First-principles data

Within MACE-MPA-0 (machine-learned potential), Pb2STe (Pm) is found to have a cell volume V of 133.0 Å³ and a number of formula units Z of 1.